Crystal, Symmetry, Method, Result
K3Sc2HfTe6, C2/m, r²SCAN+rVV10, worst-axis ρ_0λ 181 ×10⁻¹⁶ Ω m²
Mg5AgIn6, Immm, r2SCAN, worst-axis ρ_0λ 10.8 ×10⁻¹⁶ Ω m²
GdRh3Si2, P6/mmm, r2SCAN, worst-axis ρ_0λ 41.5 ×10⁻¹⁶ Ω m²; transport spin polarization P_t 3 %
Sc3OsAl3Si2, P-62m, r2SCAN, worst-axis ρ_0λ 52.2 ×10⁻¹⁶ Ω m²
PdPtTe4, P2/m, r²SCAN+rVV10, worst-axis ρ_0λ 18.9 ×10⁻¹⁶ Ω m²
ZrCoZn3, P2_1/m, r2SCAN, worst-axis ρ_0λ 28.6 ×10⁻¹⁶ Ω m²
Y3Cu2Al, P4/mmm, r2SCAN, worst-axis ρ_0λ 21.5 ×10⁻¹⁶ Ω m²
Y3Pd8Zn, R3m, r2SCAN, worst-axis ρ_0λ 23.4 ×10⁻¹⁶ Ω m²
Ba5Si4, C2/m, r2SCAN, worst-axis ρ_0λ 164 ×10⁻¹⁶ Ω m²
Ta2Mn3Al, P6_3/mmc, r2SCAN, worst-axis ρ_0λ 43.9 ×10⁻¹⁶ Ω m²
V5WRh2, Amm2, r2SCAN, worst-axis ρ_0λ 13.3 ×10⁻¹⁶ Ω m²; transport spin polarization P_t -22 %
MgZnGa, P-6m2, r2SCAN, worst-axis ρ_0λ 12.2 ×10⁻¹⁶ Ω m²
BaSrPdAu, Amm2, r2SCAN, worst-axis ρ_0λ 27.5 ×10⁻¹⁶ Ω m²
YNi6Si4, P-6m2, r2SCAN, worst-axis ρ_0λ 20.6 ×10⁻¹⁶ Ω m²
SrLa2GaN, P4/mmm, r²SCAN+rVV10, worst-axis ρ_0λ 31.1 ×10⁻¹⁶ Ω m²
La8PtP3Te4, R-3m, r²SCAN+rVV10, worst-axis ρ_0λ 52.9 ×10⁻¹⁶ Ω m²; transport spin polarization P_t 1 %
HfTaSn, I4/mmm, r2SCAN, worst-axis ρ_0λ 19.0 ×10⁻¹⁶ Ω m²
ZrTi2Ni3PdAs4, Pm, r2SCAN, worst-axis ρ_0λ 157 ×10⁻¹⁶ Ω m²
V12IrAl3, Pmmm, r2SCAN, worst-axis ρ_0λ 19.1 ×10⁻¹⁶ Ω m²
Ba8PtAs2, C2/m, r2SCAN, worst-axis ρ_0λ 99.4 ×10⁻¹⁶ Ω m²; transport spin polarization P_t 28 %
ScNiAl2, Cmcm, r2SCAN, worst-axis ρ_0λ 24.9 ×10⁻¹⁶ Ω m²
HfFeCoB2, I-4m2, r2SCAN, worst-axis ρ_0λ 12.4 ×10⁻¹⁶ Ω m²; transport spin polarization P_t 31 %
PdPtBi, C2/m, r2SCAN, worst-axis ρ_0λ 12.6 ×10⁻¹⁶ Ω m²
Y2Hf4Al3N3, C2/c, r2SCAN, worst-axis ρ_0λ 40.6 ×10⁻¹⁶ Ω m²; transport spin polarization P_t 15 %
Sm3Os2O10, P-1, r2SCAN, worst-axis ρ_0λ 240 ×10⁻¹⁶ Ω m²
HfTi2Ni2Pd2As4, Pm, r2SCAN, worst-axis ρ_0λ 278 ×10⁻¹⁶ Ω m²
RhIrPd, Pmmn, r2SCAN, worst-axis ρ_0λ 5.98 ×10⁻¹⁶ Ω m²
Hf5Ga6, Cmmm, r2SCAN, worst-axis ρ_0λ 31.4 ×10⁻¹⁶ Ω m²
ScIrSi, P-62m, r2SCAN, worst-axis ρ_0λ 63.4 ×10⁻¹⁶ Ω m²
CaMn4O8, R-3m, r²SCAN+U, worst-axis ρ_0λ 266 ×10⁻¹⁶ Ω m²; transport spin polarization P_t -28 %
Eu2Cd2As3, C2/m, r²SCAN+rVV10, worst-axis ρ_0λ 352 ×10⁻¹⁶ Ω m²; transport spin polarization P_t 35 %
Ba8PdAg2Au, P2/m, r2SCAN, worst-axis ρ_0λ 60.4 ×10⁻¹⁶ Ω m²